Simulation summary

formula	symmetry	system	functional	remark	result	lab value
Cu3AuB4Se8	P-4	-	r2SCAN	-	formation energy from the elements -0.12 eV per atom	-
TaAl	P4/mmm	uniaxial strain ∥ [001]: +2%, transverse dimensions constant	PBEsol	-	avg. NN distance r$_{NN}$ 2.803 Å; minimum first-shell distance around Ta 2.803 Å; largest Ta–ligand distance in the first coordination shell 2.908 Å	-
antifluorite sodium selenide	Fm$\bar{3}$m	-	PBEsol	-	volumetric mass density 2.664 g/cc; avg. NN distance r$_{NN}$ 2.935 Å; length of lattice vector a 6.779 Å; mean bond length between the Na site and its 4 nearest neighbours 2.935 Å	density 2.62 g/cm³ (298 K), a = 6.823 Å (antifluorite)
InAl$_{3}$O$_{6}$	R$\bar{3}$	neutral indium on the aluminum site (In$_\text{Al}$) (site 2 of 2), 30 atoms per supercell	PBE	-	calculated widest gap in the density of states around E$_{F}$ 3.386 eV; calculated HOMO-LUMO gap 3.386 eV	-
Sn$_{2}$C$_{3}$Cl$_{4}$	P$\bar{3}$m1	-	r2SCAN+rVV10	-	formation energy from the elements -0.74 eV per atom	-
LiIr$_{2}$O$_{6}$	R3	-	r2SCAN	-	energy relative to competing phases 77 meV/atom; electronic DOS g(E$_{F}$) 0.50 per eV per atom	-
BaIr$_{2}$P$_{2}$	I4/mmm	-	r2SCAN	-	current spin polarisation (positive for majority spin) 0.0 %	-
FrLaO$_{2}$	P3$_{1}$21	-	HSE06	-	net spin moment 0.00 μ_B/atom	-
ThIrSb	P6$_{3}$mc	-	r2SCAN	-	formation energy from the elements -0.98 eV per atom	-
Sc4AgRh3	Im-3m	-	LDA	-	cell volume per atom 16.3 Å³ per atom	-
V3MoP4	P-6m2	-	r2SCAN	-	volumetric mass density 5.70 g/cc; energy relative to competing phases 39 meV/atom; cohesion energy 4.98 eV per atom; electronic DOS g(E$_{F}$) 0.42 per eV per atom	-
L12 TiPd$_{3}$	-	-	PBE	doubtful	near-Fermi-level density of states (DOS, window half-width ≈ 0.2 eV) 0.360 states/eV per atom	-
Ga$_{2}$TeSe	R3m	two-dimensional structure, 2 ML	PET-OMAD-S+D3(BJ) (machine-learned potential)	-	energy of cleavage 0.53 J/m²	-
cadmium chloride	R$\bar{3}$m	at 1.5 GPa	PBE+D3(BJ)	-	lowest Γ-point phonon frequency excluding acoustic modes (imaginary reported as negative) 135.0 1/cm; average lattice thermal conductivity at room temperature 2.780 W/mK; κ$_{L}$ (⊥ c, 300 K) 3.421 W/mK; c-axis phonon thermal conductivity κ$_{ph}$ at room temperature 1.500 W/mK; lattice thermal conductivity (κ$_{xx}$ + κ$_{yy}$ + κ$_{zz}$)/3 at room temperature with one isotope per element 2.804 W/mK	-
K$_{4}$ZnAsP	R3m	-	PBE	-	formation energy from the elements -0.44 eV per atom	-
RbCl$_{3}$	R$\bar{3}$m	-	r2SCAN+rVV10	-	pressure coefficient of the mean refractive index 40.66 10⁻³ per GPa; max. stress optical coefficient (SOC) 47.1 per TPa; maximum acousto-optic figure of merit M$_{2}$ for longitudinal waves 66.86 10⁻¹⁵ s³/kg; largest Brillouin scattering figure of merit n⁷p²/ρv 1067.2 10⁻⁹ m² s/kg	-